r2SCAN meta-GGA run on SrBeS2 (I-42d) finished: net magnetic moment per f.u. = 0.00 μB
r2SCAN+rVV10 run on Cd2GeSe4 (I-42m) finished: total spin moment per formula unit = 0.00 μB
r2SCAN meta-GGA run on Cs3BeF5 (I4/mcm) finished: total magnetic moment = 0.00 μB/formula unit
r2SCAN meta-GGA run on WNbTlO6 (Imma) finished: magnetic moment = 0.00 μB per formula unit
DFT (PBEsol) run on Co4Mn3Ge (P4/mmm) (remark: doubtful: it relaxed to a cell whose proportions differ from the given one's by over 8%) finished: magnetic moment per formula unit = 13.05 μB
r2SCAN meta-GGA run on Ba13Ra3O16 (Im-3m) finished: magnetic moment = 0.00 μB/formula unit
r2SCAN meta-GGA run on CuSbTe (Pnma) finished: magnetic moment = 0.00 μB per formula unit
TASK run on MnFr2I2Cl4 (I4/mmm) (remark: another spin order may be lower) finished: net magnetic moment = 3.00 μB/formula unit
r2SCAN+U run on CrZnF5 (P-1) (remark: the magnetic order is undecided) finished: net magnetic moment = 3.00 μB per formula unit
PBE+U run on FeRuSr3O6 (R-3c) (remark: another spin order may be lower) finished: total magnetic moment = 6.00 μB/formula unit
HISS run on CoNi3 (I4/mmm) finished: magnetic moment per formula unit = 4.20 μB
r2SCAN+rVV10 run on ZnAuMg (Cmcm) finished: magnetic moment per formula unit = 0.00 μB
HSE06 hybrid DFT run on MnTi4Se8 (F-43m) finished: magnetic moment = 7.00 μB per formula unit
vdW-DF-cx run on Ge2As2Se3S2 (P-3m1) finished: total magnetic moment per formula unit = 0.00 μB
r2SCAN meta-GGA run on CdGa2S4 (P-3m1) finished: magnetic moment = 0.00 μB/formula unit
DFT (PBEsol) run on GaAlFe2La4C2 (I4/mmm) (remark: another spin order may be lower) finished: magnetic moment = 0.58 μB per formula unit